First-principles data

compound	symmetry	method	result
GaInCa4	No. 15	DFT (r2SCAN)	magnitude of e²qQ/h at the Ga site 38.5 MHz; position of the highest-frequency peak in the gallium NQR spectrum 19.3 MHz
GaIn2RuBa	No. 123	DFT (r2SCAN)	magnitude of e²qQ/h at the Ru site 4.82 MHz; position of the highest-frequency peak in the ruthenium NQR spectrum 1.45 MHz; electric field gradient (EFG) Vzz at indium nuclei -32.1 ×10²¹ V/m²; In quadrupolar asymmetry parameter ηQ 0.09; magnitude of e²qQ/h at the In site 598 MHz; position of the highest-frequency peak in the indium NQR spectrum 99.7 MHz
V2BiCs3O8	No. 164	DFT (r2SCAN)	magnitude of e²qQ/h at the V site 1.51 MHz; position of the highest-frequency peak in the vanadium NQR spectrum 0.323 MHz
BiCoIrO6	P42nm	r2SCAN+U	magnitude of e²qQ/h at the Co site 111 MHz; position of the highest-frequency peak in the cobalt NQR spectrum 23.9 MHz
TaTi	No. 129	DFT (r2SCAN)	magnitude of e²qQ/h at the Ta site 471 MHz; position of the highest-frequency peak in the tantalum NQR spectrum 101 MHz
NbTaLi2O4	No. 187	DFT (r2SCAN)	magnitude of e²qQ/h at the Ta site 1148 MHz; position of the highest-frequency peak in the tantalum NQR spectrum 246 MHz; electric field gradient (EFG) Vzz at niobium nuclei 3.17 ×10²¹ V/m²; Nb quadrupolar asymmetry parameter ηQ 0.00; magnitude of e²qQ/h at the Nb site 24.5 MHz; position of the highest-frequency peak in the niobium NQR spectrum 4.09 MHz
Ga2In2Sr	No. 139	DFT (r2SCAN)	magnitude of e²qQ/h at the In site 176 MHz; position of the highest-frequency peak in the indium NQR spectrum 29.3 MHz; electric field gradient (EFG) Vzz at gallium nuclei -2.24 ×10²¹ V/m²; Ga quadrupolar asymmetry parameter ηQ 0.00; magnitude of e²qQ/h at the Ga site 9.26 MHz; position of the highest-frequency peak in the gallium NQR spectrum 4.63 MHz
CuPt2Sc	No. 139	DFT (r2SCAN)	magnitude of e²qQ/h at the Cu site 25.4 MHz; position of the highest-frequency peak in the copper NQR spectrum 12.7 MHz
SnMg2LaGe	No. 107	DFT (r2SCAN)	magnitude of e²qQ/h at the Mg site 0.711 MHz; position of the highest-frequency peak in the magnesium NQR spectrum 0.211 MHz; electric field gradient (EFG) Vzz at tin nuclei 17.9 ×10²¹ V/m²; Sn quadrupolar asymmetry parameter ηQ 0.00; electric field gradient (EFG) Vzz at germanium nuclei 9.89 ×10²¹ V/m²; Ge quadrupolar asymmetry parameter ηQ 0.00
Co3NiMgO8	No. 166	r2SCAN+U	magnitude of e²qQ/h at the Ni site 2.41 MHz; position of the highest-frequency peak in the nickel NQR spectrum 1.20 MHz; electric field gradient (EFG) Vzz at cobalt nuclei -14.8 ×10²¹ V/m²; Co quadrupolar asymmetry parameter ηQ 0.48; magnitude of e²qQ/h at the Co site 150 MHz; position of the highest-frequency peak in the cobalt NQR spectrum 31.5 MHz
Pd4Cu2B	C2/m	DFT (r2SCAN)	magnitude of e²qQ/h at the B site 0.299 MHz; position of the highest-frequency peak in the boron NQR spectrum 0.149 MHz
Na2CsI3	No. 71	r2SCAN+rVV10	magnitude of e²qQ/h at the Na site 0.887 MHz; position of the highest-frequency peak in the sodium NQR spectrum 0.474 MHz